DFT results

crystal, symmetry, system, theory, remark, result
yttrium scandium oxide YSc3O6, P2_1/m, "N-for-O substitution (NO), site 2e, (x, y, z) = (0.92, 0.25, 0.59), μ limit with the lowest defect E_form", r²SCAN with HSE06 band edges, -, formation energy with Fermi level at valence band top (charge +3) -0.79 eV; formation energy with Fermi level at valence band top (charge +2) -0.49 eV; formation energy with Fermi level at valence band top (charge 0) 2.07 eV; formation energy with Fermi level at valence band top (charge -1) 3.93 eV
Te2Se, P63mc, "P on Se's site, in the growth that favours it most", r²SCAN+rVV10 with HSE06 band edges, -, formation energy with Fermi level at valence band top (charge +1) 1.31 eV; formation energy with Fermi level at valence band top (charge -1) 1.67 eV
Ba3Ca2Si2N6, C2/c, "Li on Ca's site, in the growth that favours it most", r²SCAN with HSE06 band edges, further charges may be stable, formation energy with Fermi level at valence band top (charge +1) 2.48 eV; formation energy with Fermi level at valence band top (charge 0) 1.79 eV; formation energy with Fermi level at valence band top (charge -1) 2.20 eV
SrSn(PO4)2, C2/c, "Li-for-Sr substitution (LiSr), optimal growth conditions for forming the defect", r²SCAN with HSE06 band edges, further charges may be stable, formation energy with Fermi level at valence band top (charge 0) 1.94 eV; formation energy with Fermi level at valence band top (charge -1) 3.59 eV
α-KHF2, -, "F monovacancy (VF), optimal growth conditions for forming the defect", r²SCAN with HSE06 band edges, -, formation energy with Fermi level at valence band top (charge +1) -3.99 eV; formation energy with Fermi level at valence band top (charge 0) 3.40 eV; formation energy with Fermi level at valence band top (charge -1) 9.56 eV
MgB2C2, Cmce, "interstitial Mg (Mg_i), optimal growth conditions for forming the defect", r²SCAN with HSE06 band edges, further charges may be stable, formation energy with Fermi level at valence band top (charge +2) -1.72 eV; formation energy with Fermi level at valence band top (charge +1) -0.16 eV
Zn2As2O7, C2/c, "Mo on As's site, site 8f at 0.07 0.48 0.87, in the growth that favours it most", r²SCAN with HSE06 band edges, -, formation energy with Fermi level at valence band top (charge +1) -2.29 eV; formation energy with Fermi level at valence band top (charge 0) 0.91 eV; formation energy with Fermi level at valence band top (charge -1) 4.28 eV
Sr3Ga2P4, C2/c, "Sr vacancy, site 8f at 0.12 0.37 0.54, in the growth that favours it most", r²SCAN with HSE06 band edges, further charges may be stable, formation energy with Fermi level at valence band top (charge +2) 2.30 eV; formation energy with Fermi level at valence band top (charge +1) 2.45 eV; formation energy with Fermi level at valence band top (charge 0) 2.57 eV; formation energy with Fermi level at valence band top (charge -2) 2.81 eV
niobium vanadium oxide NbVO5, Pnma, "O monovacancy (v_O), 4a (0, 0, 0), allowed μi giving the lowest defect ΔHf", r²SCAN with HSE06 band edges, "further charges may be stable; The perfect crystal gains by a distortion that a defect or a carrier set off in another calculation, so it is probably unstable at 0 K, and these numbers are for the undistorted form", formation energy with Fermi level at valence band top (charge +2) -4.59 eV
TlAlSiO4, Pnma, "Pb-for-Tl substitution (PbTl), optimal growth conditions for forming the defect", r²SCAN with HSE06 band edges, further charges may be stable, formation energy with Fermi level at valence band top (charge +1) -2.81 eV; formation energy with Fermi level at valence band top (charge 0) 0.85 eV; formation energy with Fermi level at valence band top (charge -1) 6.02 eV
BaGe2P2, P4_2mc, "C-for-P substitution (CP), optimal growth conditions for forming the defect", r²SCAN with HSE06 band edges, -, formation energy with Fermi level at valence band top (charge 0) 2.99 eV; formation energy with Fermi level at valence band top (charge -1) 3.33 eV
Mg2ZnN2, I4/mmm, "C on N's site, in equilibrium with the phases into which the crystal would decompose", r²SCAN with HSE06 band edges, -, formation energy with Fermi level at valence band top (charge +3) 2.35 eV; formation energy with Fermi level at valence band top (charge +2) 2.66 eV; formation energy with Fermi level at valence band top (charge 0) 4.13 eV; formation energy with Fermi level at valence band top (charge -1) 5.25 eV
potassium bismuth copper sulfide KBi2CuS4, Cmc2_1, "S monovacancy (VS), 4a (0, 0.43, 0.01), allowed μi giving the lowest defect ΔHf", r²SCAN with HSE06 band edges, further charges may be stable, formation energy with Fermi level at valence band top (charge +2) -0.53 eV; formation energy with Fermi level at valence band top (charge +1) 0.64 eV; formation energy with Fermi level at valence band top (charge 0) 1.66 eV; formation energy with Fermi level at valence band top (charge -1) 3.26 eV; formation energy with Fermi level at valence band top (charge -2) 4.95 eV
HgIn4P4S, R3m, "P antisite on the S site (PS), optimal growth conditions for forming the defect", r²SCAN+rVV10 with HSE06 band edges, -, formation energy with Fermi level at valence band top (charge +1) 0.81 eV; formation energy with Fermi level at valence band top (charge -1) 1.13 eV
gallium aluminum phosphide GaAlP2, P-4m2, "interstitial Al (Al_i), optimal growth conditions for forming the defect", r²SCAN with HSE06 band edges, further charges may be stable, formation energy with Fermi level at valence band top (charge +3) 0.32 eV
Li3SbO4, P2/c, "interstitial Sb (Sb_i), optimal growth conditions for forming the defect", r²SCAN with HSE06 band edges, further charges may be stable, formation energy with Fermi level at valence band top (charge +5) -9.32 eV; formation energy with Fermi level at valence band top (charge +4) -6.94 eV; formation energy with Fermi level at valence band top (charge +3) -5.13 eV; formation energy with Fermi level at valence band top (charge +1) 3.29 eV
IrSbTe, P2_13, "Se-for-Te substitution (SeTe), optimal growth conditions for forming the defect", r²SCAN with HSE06 band edges, -, formation energy with Fermi level at valence band top (charge 0) 0.17 eV
scandium gallium oxide Sc3Ga5O12, Ia-3d, "Ga monovacancy (VGa), 24d (0.38, 0, 0.25), at the defect's most favourable chemical potentials", r²SCAN with HSE06 band edges, -, formation energy with Fermi level at valence band top (charge +3) -0.34 eV; formation energy with Fermi level at valence band top (charge +2) 0.63 eV; formation energy with Fermi level at valence band top (charge +1) 2.22 eV; formation energy with Fermi level at valence band top (charge 0) 4.58 eV; formation energy with Fermi level at valence band top (charge -1) 6.68 eV; formation energy with Fermi level at valence band top (charge -2) 8.80 eV
Sr2GaSbO6, I4/m, "Ga on Sr's site, in the growth that favours it most", r²SCAN with HSE06 band edges, further charges may be stable, formation energy with Fermi level at valence band top (charge -1) 6.67 eV
ThNBr, P4/nmm, "N vacancy, in the growth that favours it most", r²SCAN+rVV10 with HSE06 band edges, further charges may be stable, formation energy with Fermi level at valence band top (charge +3) -6.17 eV; formation energy with Fermi level at valence band top (charge +2) -4.91 eV; formation energy with Fermi level at valence band top (charge +1) -2.73 eV
barium germanide Ba2Ge, Pnma, "Sr-for-Ba substitution (SrBa), 4c site at fractional coordinates (0.15, 0.25, 0.58), growth optimized for forming this defect", r²SCAN with HSE06 band edges, -, formation energy with Fermi level at valence band top (charge 0) -0.04 eV
magnesium mercury sulfide MgHg3S4, P-43m, "Al-for-Mg substitution (AlMg), optimal growth conditions for forming the defect", r²SCAN+rVV10 with HSE06 band edges, further charges may be stable, formation energy with Fermi level at valence band top (charge +1) -1.32 eV; formation energy with Fermi level at valence band top (charge 0) 0.04 eV
Sr3Ga3SbSi2O14, P321, "Al-for-Si substitution (AlSi), optimal growth conditions for forming the defect", r²SCAN with HSE06 band edges, -, formation energy with Fermi level at valence band top (charge +2) 1.40 eV; formation energy with Fermi level at valence band top (charge +1) 1.08 eV; formation energy with Fermi level at valence band top (charge 0) 1.67 eV; formation energy with Fermi level at valence band top (charge -1) 3.14 eV
Ag2GeS3, Cmc2_1, "Ge antisite on the S site (GeS), 4a (0, 0.36, 0.83), allowed μi giving the lowest defect ΔHf", r²SCAN with HSE06 band edges, -, formation energy with Fermi level at valence band top (charge +2) 1.59 eV; formation energy with Fermi level at valence band top (charge +1) 1.22 eV; formation energy with Fermi level at valence band top (charge 0) 1.14 eV; formation energy with Fermi level at valence band top (charge -1) 2.33 eV; formation energy with Fermi level at valence band top (charge -2) 4.15 eV
barium praseodymium scandium oxide BaPr2Sc2O7, P4_2/mnm, "Ba monovacancy (VBa), optimal growth conditions for forming the defect", r²SCAN with HSE06 band edges, further charges may be stable, formation energy with Fermi level at valence band top (charge +2) 4.56 eV; formation energy with Fermi level at valence band top (charge -1) 4.71 eV; formation energy with Fermi level at valence band top (charge -2) 5.77 eV
lutetium bismuth oxide LuBi3O6, R-3, "Bi antisite on the Lu site (BiLu), 3a (0, 0, 0), allowed μi giving the lowest defect ΔHf", r²SCAN with HSE06 band edges, further charges may be stable, formation energy with Fermi level at valence band top (charge +2) -2.24 eV
tetragonal scheelite BiVO4, I41/a, "Cl on O's site, in the growth that favours it most", r²SCAN with HSE06 band edges, further charges may be stable, formation energy with Fermi level at valence band top (charge +1) -0.56 eV; formation energy with Fermi level at valence band top (charge 0) 1.67 eV
strontium titanium oxide SrTiO3, Imma, "Li-for-Sr substitution (LiSr), optimal growth conditions for forming the defect", r²SCAN with HSE06 band edges, "By its imaginary polar vibration the perfect crystal would distort at 0 K, and these numbers are for the undistorted form", formation energy with Fermi level at valence band top (charge +1) 1.80 eV; formation energy with Fermi level at valence band top (charge -1) 2.80 eV
TmOI, P4/nmm, "interstitial I (I_i), optimal growth conditions for forming the defect", r²SCAN+rVV10 with HSE06 band edges, further charges may be stable, formation energy with Fermi level at valence band top (charge +1) 1.44 eV; formation energy with Fermi level at valence band top (charge 0) 4.27 eV; formation energy with Fermi level at valence band top (charge -1) 6.96 eV
PrOBr, P4/nmm, "H interstitial defect (H_i), optimal growth conditions for forming the defect", r²SCAN+rVV10 with HSE06 band edges, -, formation energy with Fermi level at valence band top (charge +1) -1.17 eV; formation energy with Fermi level at valence band top (charge 0) 3.21 eV; formation energy with Fermi level at valence band top (charge -1) 6.15 eV
MgB9N, R-3m, "Mg monovacancy (VMg), optimal growth conditions for forming the defect", r²SCAN with HSE06 band edges, further charges may be stable, formation energy with Fermi level at valence band top (charge -1) 1.70 eV; formation energy with Fermi level at valence band top (charge -2) 2.76 eV
In2S3, R-3c, "interstitial In, in the growth that favours it most", r²SCAN with HSE06 band edges, further charges may be stable, formation energy with Fermi level at valence band top (charge +3) -3.52 eV; formation energy with Fermi level at valence band top (charge +2) -2.17 eV; formation energy with Fermi level at valence band top (charge +1) -0.80 eV; formation energy with Fermi level at valence band top (charge 0) 0.59 eV